DFT results

DFT (r2SCAN) predicts that Ba2Ir2Ga5 (P4/mmm) has a maximum ρλ over the transport axes of 53.6 ×10⁻¹⁶ Ω m².
DFT (r2SCAN) predicts that La3RhC4 (C2/m) has a maximum ρλ over the transport axes of 63.8 ×10⁻¹⁶ Ω m².
DFT (r2SCAN) predicts that Hf4GeC2 (Cmcm) has a maximum ρλ over the transport axes of 30.6 ×10⁻¹⁶ Ω m².
DFT (r2SCAN) gives Sr2Mg15Ag2 (R-3m) a maximum ρλ over the transport axes of 21.4 ×10⁻¹⁶ Ω m².
DFT (r2SCAN) gives Nb9Mo (P21/m) a maximum ρλ over the transport axes of 7.74 ×10⁻¹⁶ Ω m².
DFT (r2SCAN) predicts that Mg5Pt (Pmma) has a maximum ρλ over the transport axes of 14.9 ×10⁻¹⁶ Ω m².
DFT (r2SCAN) predicts that YRhAs (P-62m) has a maximum ρλ over the transport axes of 26.7 ×10⁻¹⁶ Ω m².
DFT (r2SCAN) gives Mg14ZnIn (P4/mmm) a maximum ρλ over the transport axes of 10.6 ×10⁻¹⁶ Ω m².
DFT (r2SCAN) predicts that Ca8In2Sn (C2/m) has a maximum ρλ over the transport axes of 68.4 ×10⁻¹⁶ Ω m² and a current spin polarisation P of 26 %.
DFT (r2SCAN) predicts that Ta5Ni4P4 (I4/m) has a maximum ρλ over the transport axes of 26.9 ×10⁻¹⁶ Ω m².
DFT (r2SCAN) gives SrIn2Sn (P21/m) a maximum ρλ over the transport axes of 78.0 ×10⁻¹⁶ Ω m².
DFT (r2SCAN) gives Y4PdSn3 (Pmm2) a maximum ρλ over the transport axes of 52.1 ×10⁻¹⁶ Ω m².
DFT (r2SCAN) gives BaSr2Ca4 (P3m1) a maximum ρλ over the transport axes of 252 ×10⁻¹⁶ Ω m² and a current spin polarisation P of 7 %.
DFT (r2SCAN) predicts that La2Rh4P3 (I-4m2) has a maximum ρλ over the transport axes of 110 ×10⁻¹⁶ Ω m².
DFT (r2SCAN) predicts that Ti6In2N (I4/mmm) has a maximum ρλ over the transport axes of 29.7 ×10⁻¹⁶ Ω m² and a current spin polarisation P of -21 %.
DFT (r2SCAN) predicts that Tl2Pb7 (P-31m) has a maximum ρλ over the transport axes of 11.1 ×10⁻¹⁶ Ω m².
DFT (r2SCAN) gives Ta2WGe6 (C222) a maximum ρλ over the transport axes of 35.5 ×10⁻¹⁶ Ω m².
DFT (r2SCAN) gives Au2GaSb (R3m) a maximum ρλ over the transport axes of 12.2 ×10⁻¹⁶ Ω m².
DFT (r2SCAN) predicts that In (indium) (Cmcm) has a maximum ρλ over the transport axes of 9.12 ×10⁻¹⁶ Ω m².
DFT (r2SCAN) predicts that Mo2Cr (P-3m1) has a maximum ρλ over the transport axes of 14.0 ×10⁻¹⁶ Ω m².
r²SCAN+rVV10 gives Au2BiSb (R-3m) a maximum ρλ over the transport axes of 8.82 ×10⁻¹⁶ Ω m².
DFT (r2SCAN) predicts that TiTa3Cr8 (P3m1) has a maximum ρλ over the transport axes of 17.3 ×10⁻¹⁶ Ω m².
DFT (r2SCAN) gives MgRh2Ge2 (P21/m) a maximum ρλ over the transport axes of 28.2 ×10⁻¹⁶ Ω m².
DFT (r2SCAN) predicts that WFePt4 (P4/mmm) has a maximum ρλ over the transport axes of 49.9 ×10⁻¹⁶ Ω m².